Computed values

Formula & Space group & Functional & Remark & Cell volume V [Å³] & Number of formula units Z \\
\hline
Ni3Pd3Ga2 & #47 & HSEsol & doubtful & 103.4 & 1 \\